Computed values

compound & symmetry & functional & density of states within about 0.2 eV of the Fermi level [states/eV per atom] \\
\hline
CuIrCa2N2 & Pmmm & HSE & 0.114 \\